Calculations on Cs2Co3F8 (C2/m, no. 12) with HSE06 yield a calculated smallest valence-to-conduction band separation at the same k-point of 4.87 eV.

With r2SCAN, we obtain for BiInO3 (bismuth indate) (Pna21, no. 33) a dimensionless Fröhlich coupling strength for electrons of 2.76, a polaron binding energy for electrons of 151 meV and an effective longitudinal optical phonon frequency of 52 meV.

Calculations on Cl_{O} in SbO2F (Cc, no. 9) (4a site at (0.07, 0.08, 0.75)) with r2SCAN with HSE06 band edges (remark: further charges may be stable) yield an unpaired-spin count for q = +1 of 0.00 and an unpaired-spin count for q = 0 of 1.

With r2SCAN, we obtain for HfV8MoW2 (P3m1) a ρ of 9.958 g/cc, a mean nearest-neighbour distance of 2.604 angstrom, an a of 5.007 angstrom, a lattice constant c of 8.062 angstrom, an average distance from W to its 16 nearest neighbors of 2.950 angstrom and an average distance from Mo to its 16 nearest neighbors of 2.937 angstrom.

With r2SCAN, we obtain for MgAu7Al2 (I4/mmm, no. 139) a magnetic moment per atom of 0.00 μ_B/atom.

Calculations on Ca6Ag2Zn (Fmmm, no. 69) with r2SCAN yield a reflectance at 450 nm of 50 %, a reflectance at 550 nm of 77 %, a reflectance at 633 nm of 81 % and a reflectance at 650 nm of 81 %.

Calculations on Ti3Pd2Cu (Cmmm, no. 65) with r2SCAN yield a N_3d(EF) of Ti in states/(eV·Ti atom) of 1.11, a N_4d(EF) of Pd in states/(eV·Pd atom) of 0.25 and a N_3d(EF) of Cu in states/(eV·Cu atom) of 0.16.

With r2SCAN, we obtain for perovskite ScRhO3 a mean Bader effective charge QB of Sc of 2.10 e, a mean Bader effective charge QB of Rh of 1.34 e and a mean Bader effective charge QB of O of -1.15 e.